Computed values

| crystal | space group | functional | result |
|---|---|---|---|
| Ta3In2C2 | R-3m, No. 166 | r²SCAN | unit cell volume (hexagonal axes, Z = 3) 323.8 Å³ |
| W3As4 | I4/mmm, No. 139 | TM | cell volume (Z = 2) 219.2 Å³ |